DFT results

| Compound | Symmetry | Theory | Remark | Result |
|---|---|---|---|---|
| TaRu3Al2 | Cmmm | PET-OMat-S (machine-learned potential) | - | unit cell volume 172.8 Å³; number of atoms in the cell 12; volume per atom 14.40 Å³ |
| Co10AlB3 | Fm-3m | r2SCAN | - | unit cell volume 1107 Å³; number of formula units Z 8 |
| ZrCo2P2 | P-3m1 | PBEsol | - | unit cell volume (Z = 1) 68.43 Å³ |
| Bi3SbSe2Te4 | Cm | r²SCAN+D3(BJ) | - | unit cell volume (Z = 2) 645.0 Å³; volume per atom 32.25 Å³ |
| LiZn | Pm-3m | revPBE | - | unit cell volume 29.22 Å³; number of formula units Z 1 |
| PbSbO2Br | I4mm | PBE | - | unit cell volume (10 atoms) 204.7 Å³ |
| hcp osmium | - | vdW-DF-cx | - | unit cell volume 27.96 Å³; number of atoms in the cell 2 |
| CsRbPtAs2 | Cmcm | r2SCAN | - | unit cell volume (20 atoms) 661.8 Å³ |
| Cu4Mo5O17 | P-1 | HSE06 | - | unit cell volume (52 atoms) 646.9 Å³ |
| Ni2GaGe | P2_1 | r2SCAN | - | unit cell volume (Z = 2) 99.04 Å³; volume per atom 12.38 Å³ |
| In2SeS | P3m1 | rev-vdW-DF2 | - | unit cell volume (4 atoms) 131.0 Å³ |
| Ti2V4TaNbSi8 | Amm2 | PET-MAD-S 1.6 (machine-learned potential) | doubtful: it relaxed to a cell whose proportions differ from the given one's by over 8% | unit cell volume 450.3 Å³; number of formula units Z 2; volume per atom 14.07 Å³ |